triclinic K2ZnSb(SH)S3 (space group P-1) was studied in r2SCAN meta-GGA, where its formation energy relative to the convex hull equals 0.0 meV per atom, its cohesive energy equals 3.13 eV atom⁻¹, its crystal density equals 2.94 g/cm3 and its formation energy per atom including spin-orbit coupling equals -0.916 eV atom⁻¹.

Within r²SCAN+SOC, rhombohedral Zn3Al2Te6 (space group R3) is found to have a σ/τ at zero doping and T = 900 K of 0.00011 ×10¹⁸ per Ω m s.

Within r2SCAN meta-GGA, Ni6GeB2 (space group Immm) is found to have a spectral reflectance R(λ) at 450 nm of 51 %, a spectral reflectance R(λ) at 550 nm of 58 %, a spectral reflectance R(λ) at 633 nm of 60 % and a spectral reflectance R(λ) at 650 nm of 60 %.

tetragonal FeRh2Pd (space group P4/mmm) was studied in r2SCAN meta-GGA, where its average Fe Bader charge equals 0.68 e, its average Rh Bader charge equals -0.30 e and its average Pd Bader charge equals -0.08 e.

Within r²SCAN shifted to the HSE06 gap, tetragonal BaPr2PdO5 (space group P4/mbm) is found to have a no(589 nm) of 2.19 and a refractive index n in the crystallographic c direction at λ = 589 nm of 2.25.

Within r²SCAN+rVV10 and r²SCAN, triclinic NbSeO5 (space group P1) (remark: signs depend on the cell's orientation) is found to have a piezoelectric modulus e21 of 0.47 C m⁻², a piezoelectric modulus e22 of 0.67 C m⁻², a piezoelectric modulus e23 of 0.62 C m⁻², a piezoelectric modulus e24 of -0.21 C m⁻², a piezoelectric modulus e25 of 0.15 C m⁻² and a piezoelectric modulus e26 of 0.26 C m⁻².

tetragonal Cu6Al5IrTe12 (space group I-4) was studied in r²SCAN+rVV10, where its volume per atom equals 26.7 Å³/atom.

TlAcW2O8 (space group C2/c) was studied in r²SCAN shifted to the HSE06 gap, where its zero-frequency electronic refractive index equals 2.12, its ε_inf equals 4.51, its n(589 nm) equals 2.18, its birefringence in the long-wavelength limit equals 0.059, its birefringence at a wavelength of 589 nm equals 0.065 and its Abbe number equals 28.

Within HSE06 hybrid DFT, monoclinic Mg2SnZnO4 (space group Pm) is found to have a unit-cell parameter a of 5.469 Å, a b-axis length of 3.337 Å and a unit-cell edge length c of 5.933 Å.

tetragonal LiNi2P2 (space group I4/mmm) was studied in r2SCAN meta-GGA, where its rms displacement of Li along c at 298 K equals 0.158 Å, its 298 K rms displacement ⟨u_⊥c²⟩^(1/2) of lithium atoms equals 0.151 Å, its rms displacement of Ni along c at 298 K equals 0.080 Å, its 298 K rms displacement ⟨u_⊥c²⟩^(1/2) of nickel atoms equals 0.080 Å, its rms displacement of P along c at 298 K equals 0.070 Å and its 298 K rms displacement ⟨u_⊥c²⟩^(1/2) of phosphorus atoms equals 0.078 Å.

Within r2SCAN meta-GGA, cubic Ta2MnCo (space group Fm-3m) is found to have a ΔEf of -0.14 eV atom⁻¹.

Within r²SCAN+rVV10, orthorhombic FeCo5 (space group Cmmm) is found to have a maximum local magnetic moment of 2.94 μB, a saturation magnetization of 2.11 T, a spin polarization ratio at the Fermi energy (absolute value) of 56 % and a FM stabilisation energy against the most favourable competing order of 157 meV per magnetic atom.

monoclinic Mn2RhAu6 (space group C2/m) was studied in r2SCAN meta-GGA, where its worst-axis ρ0λ equals 23.6 ×10⁻¹⁶ Ω m².

Within r2SCAN meta-GGA, monoclinic Sr2P2S6 (space group P21/c) is found to have a percent change in lattice parameter a per 1% change in volume of 0.43, a per cent change in b-axis length for a unit-cell volume change of 1 per cent of 0.35 and a Δc/c0 in percent at a ΔV/V0 of 1% of 0.26.

rhombohedral chromic sulphate (Cr2(SO4)3) (space group R-3) was studied in HSE06+D3 (remark: D3 may have made this false), where its ΔEf equals -1.72 eV atom⁻¹. Measurements on Cr2(SO4)3 (R-3) find a formation enthalpy of -1.799 eV/atom (hexagonal, 298 K).

Within r2SCAN meta-GGA, rhombohedral Sc2MgO (space group R-3m) is found to have a ΔEf of -1.58 eV atom⁻¹.

rhombohedral Ti3Fe8Sn (space group R3m) was studied in r2SCAN meta-GGA, where its G equals 85.4 GPa, its Young modulus equals 212 GPa, its Poisson ratio (ν) equals 0.24, its crystal density equals 7.21 g/cm3, its bulk modulus equals 139 GPa and its universal anisotropy index A^U equals 0.21.

Al2CO (space group R-3m) (+3% biaxial strain in the (11-20) plane, other dimensions held) was studied in HSE06 hybrid DFT, where its min. optical phonon freq. at Γ (imag. as negative) equals 135.1 1/cm.

trigonal Sc3As2Se (space group P-3m1) (uniaxial strain ε = +1.5% along [11-20]) was studied in HSE06 hybrid DFT, where its N(E) within ~0.2 eV of EF equals 0.230 states/eV per atom.

Within r2SCAN meta-GGA, tetragonal LaIrAs (space group I41md) is found to have a small-sphere absorption in water over the 400–700 nm range of 16 μm²/μm³ and a small-sphere absorption in water over the 700–1350 nm range of 5.4 μm²/μm³.

Within r²SCAN+rVV10, Y8Sn3SbTe4 (space group R-3m) is found to have a tellurium 5p occupation number per atom of 4.6 and a tellurium 5p band centre (filled states only, Fermi level at zero) of -4.00 eV.

trigonal RbTl3(SeO4)2 (space group P-3m1) was studied in r²SCAN shifted to the HSE06 gap, where its direct-transition absorption onset at α = 1 × 10⁴ cm⁻¹ equals 4.54 eV, its calculated offset of the absorption onset above the band gap equals 0.03 eV, its direct-transition absorption onset at α = 10 × 10⁴ cm⁻¹ equals 5.22 eV, its direct contribution to the absorption coefficient at 589 nm equals 0.00 per μm and its maximum theoretical PV efficiency for a 0.5-micrometer-thick absorber (direct absorption only) equals 0.0 %.

Within SG4, a (10-10)-oriented hexagonal PdNiSn surface (space group P-62m) (film 12.2 angstroms in thickness) (remark: doubtful: it includes the strain energy of another functional's geometry) is found to have a surface energy σ of 1.64 J m-2.

Within HSE06 hybrid DFT, the (100) surface plane of cobaltite (cobalt arsenide sulfide) (outermost layer AsS, subsurface 2 Co, from the bulk band edges) is found to have a surface ionization energy of 5.97 eV.